{"compound": "Cs5HF4", "space_group": "C2/m, no. 12", "method": "HSE06", "remark": "doubtful: it includes the strain energy of another functional's geometry", "ΔEf [eV atom⁻¹]": -2.21}